Calculated properties

With r²SCAN, we obtain for Pd3SbP (space group P2_1/c, No. 14) a states at the Fermi level of 0.31 per eV per atom. Calculations on Zr3Al2 (space group P4_2/mnm, No. 136) with r²SCAN yield a states at the Fermi level of 1.03 per eV per atom.